formula	space group	functional	theoretical bandgap energy [eV]
Pd1 Pt1 Si4 Ti2	Pm, monoclinic	TPSS	0.00